{"formula": "CoGaCr2O6", "sg": "R3", "case": "(11-20)-oriented surface, top layer O, then 2 O", "xc": "r2SCAN+U", "mean surface energy [J/m²]": 1.72, "filled surface states above valence top [eV]": 0.53, "empty surface states below conduction bottom [eV]": 0.58, "mean tensile surface stress averaged over directions [N/m]": 0.6}
{"formula": "YNb3S6", "sg": "P63/mcm", "case": "(10-11) surface, ending in Nb over S, S, Nb, S and Y and, on the other side, ending in S over S, Nb and S", "xc": "DFT-r2SCAN", "mean surface energy [J/m²]": 1.43, "mean tensile surface stress averaged over directions [N/m]": 1.1}
{"formula": "YSc6Zr", "sg": "P-6m2", "case": "(10-10)-oriented surface, top layer ScZr, then 2 Sc and, on the other side, top layer YSc, then 2 Sc", "xc": "DFT-r2SCAN", "mean surface energy [J/m²]": 1.33, "mean tensile surface stress averaged over directions [N/m]": 0.8}
{"formula": "RbAu5", "sg": "P6/mmm", "case": "(11-21)-oriented surface, top layer Au, then RbAu4 and, on the other side, top layer RbAu4, then Au", "xc": "DFT-r2SCAN", "mean surface energy [J/m²]": 0.67, "mean tensile surface stress averaged over directions [N/m]": 1.2}
{"formula": "Ag3AuF12", "sg": "P-1", "case": "(010)-oriented surface, top layer 2 F, then 2 F and F and, on the other side, top layer Ag2F2, then 2 F", "xc": "DFT-r2SCAN", "remark": "The work function lies outside the usual range, so it may be wrong", "mean surface energy [J/m²]": 0.61, "mean tensile surface stress averaged over directions [N/m]": 0.0}
{"formula": "SrAu4Al8Si", "sg": "P4mm", "case": "(001)-oriented surface, top layer Sr, then Si and, on the other side, top layer Au, then 2 Al, Au, 2 Al, Au and 2 Al", "xc": "DFT-r2SCAN", "mean surface energy [J/m²]": 1.13, "mean tensile surface stress averaged over directions [N/m]": 0.1}
{"formula": "SrIn2Se4", "sg": "Fddd", "case": "(011)-oriented surface, top layer 4 Se, then In, In and 2 Sr and, on the other side, top layer 4 Se, then In, In and Sr", "xc": "r2SCAN+rVV10", "mean surface energy [J/m²]": 0.44, "filled surface states above valence top [eV]": 0.15, "mean tensile surface stress averaged over directions [N/m]": 0.6}
{"formula": "LuPd2Si2", "sg": "I4/mmm", "case": "(001)-oriented surface, top layer Lu, then Si and, on the other side, top layer Si, then 2 Pd", "xc": "DFT-r2SCAN", "mean surface energy [J/m²]": 1.80, "mean tensile surface stress averaged over directions [N/m]": 0.1}
{"formula": "Zr5Sn3Se", "sg": "P6_3/mcm", "case": "(10-10)-oriented surface, top layer Zr, then Zr and Sn and, on the other side, top layer ZrSnSe, then Zr", "xc": "DFT-r2SCAN", "mean surface energy [J/m²]": 1.59, "mean tensile surface stress averaged over directions [N/m]": 1.1}
{"formula": "FeCo3Ga2", "sg": "P-3m1", "case": "(0001)-oriented surface, top layer Ga, then Co and Ga and, on the other side, top layer Co, then Ga", "xc": "DFT-r2SCAN", "mean surface energy [J/m²]": 1.94, "mean tensile surface stress averaged over directions [N/m]": 1.0}
{"formula": "Rh2MnGa", "sg": "Fm-3m", "case": "(111) surface, ending in Rh over Ga and, on the other side, ending in Mn over Rh", "xc": "DFT-r2SCAN", "mean surface energy [J/m²]": 2.24, "mean tensile surface stress averaged over directions [N/m]": 2.5}
{"formula": "BiCu3S4", "sg": "I-42m", "case": "(110)-oriented surface, top layer S, then 2 Cu and, on the other side, top layer BiCuS2, then S", "xc": "DFT-r2SCAN", "mean surface energy [J/m²]": 0.32, "mean tensile surface stress averaged over directions [N/m]": 0.5}
{"formula": "GdSnO", "sg": "P4/nmm", "case": "(001)-oriented surface, top layer Gd, then 2 O and, on the other side, top layer Sn, then Sn", "xc": "DFT-r2SCAN", "mean surface energy [J/m²]": 1.11, "mean tensile surface stress averaged over directions [N/m]": 0.0}
{"formula": "Sr2CoZnN", "sg": "P4/mmm", "case": "(001)-oriented surface, top layer Sr2N, then CoZn and, on the other side, top layer CoZn, then Sr2N", "xc": "DFT-r2SCAN", "mean surface energy [J/m²]": 0.95, "mean tensile surface stress averaged over directions [N/m]": 1.2}
{"formula": "Cr3Si-type triniobium aluminide", "case": "(100)-oriented surface, top layer a half-occupied layer of Nb, then Nb2Al", "xc": "DFT-r2SCAN", "mean surface energy [J/m²]": 2.23, "mean tensile surface stress averaged over directions [N/m]": 2.4}
{"formula": "manganese selenite", "sg": "P2_1/c", "case": "(001)-oriented surface, top layer O, then Se and, on the other side, top layer MnO, then O", "xc": "r2SCAN+U", "mean surface energy [J/m²]": 0.41, "filled surface states above valence top [eV]": 0.25, "empty surface states below conduction bottom [eV]": 0.32, "mean tensile surface stress averaged over directions [N/m]": -0.1}
{"formula": "Ba5Al5Si", "sg": "P-6m2", "case": "(0001) surface, ending in BaSi over Ba and, on the other side, ending in Ba over BaAl", "xc": "DFT-r2SCAN", "mean surface energy [J/m²]": 0.48, "mean tensile surface stress averaged over directions [N/m]": 0.4}
{"formula": "SrRhPdBi2", "sg": "P2_1/m", "case": "(001)-oriented surface, top layer Sr, then Bi and, on the other side, top layer Pd, then 2 Bi", "xc": "r2SCAN+rVV10", "mean surface energy [J/m²]": 0.98, "mean tensile surface stress averaged over directions [N/m]": -0.2}
{"formula": "PdPtZn", "sg": "Pm", "case": "(10-1)-oriented surface, top layer Pd, then Zn and Pt and, on the other side, top layer Zn, then Pd", "xc": "DFT-r2SCAN", "mean surface energy [J/m²]": 1.64, "mean tensile surface stress averaged over directions [N/m]": 1.5}
{"formula": "CaTi2O4-type magnesium aluminate", "case": "(001)-oriented surface, top layer O, then Al and, on the other side, top layer MgO, then O", "xc": "DFT-r2SCAN", "mean surface energy [J/m²]": 1.82, "filled surface states above valence top [eV]": 1.18, "empty surface states below conduction bottom [eV]": 1.08, "mean tensile surface stress averaged over directions [N/m]": -1.5, "experiment": "MgAl2O4 (spinel, Fd-3m): mean surface energy 1.8 J/m² (surface enthalpy, average over faces, derived indirectly, oxide melt solution calorimetry)"}
{"formula": "Co7Ga", "sg": "Fm-3m", "case": "(100)-oriented surface, top layer Co3Ga, then 4 Co and, on the other side, top layer 4 Co, then Co3Ga", "xc": "DFT-r2SCAN", "mean surface energy [J/m²]": 2.19, "mean tensile surface stress averaged over directions [N/m]": 2.3}
{"formula": "Ca3Al2As4", "sg": "C2/c", "case": "(001)-oriented surface, top layer a half-occupied layer of Ca, then Al", "xc": "DFT-r2SCAN", "mean surface energy [J/m²]": 0.69, "mean tensile surface stress averaged over directions [N/m]": 0.1}
{"formula": "SmFe3(BO3)4", "sg": "R32", "case": "(11-23) surface, ending in O (out of BO) over half a plane of B, Sm, half a plane of O, O, O, half a plane of Fe, BO, 2 O, half a plane of O and Fe and, on the other side, ending in half a plane of O over half a plane of Fe, B, 2 O, half a plane of O, O, half a plane of B, Fe, 2 O, 2 O, B (out of BO) and 2 Fe", "xc": "r2SCAN+U", "mean surface energy [J/m²]": 1.03, "filled surface states above valence top [eV]": 0.61, "empty surface states below conduction bottom [eV]": 0.48, "mean tensile surface stress averaged over directions [N/m]": 1.0}
{"formula": "Zr3C", "sg": "R-3m", "case": "(0001)-oriented surface, top layer Zr, then Zr and C and, on the other side, top layer Zr, then C", "xc": "DFT-r2SCAN", "mean surface energy [J/m²]": 1.66, "mean tensile surface stress averaged over directions [N/m]": 1.0}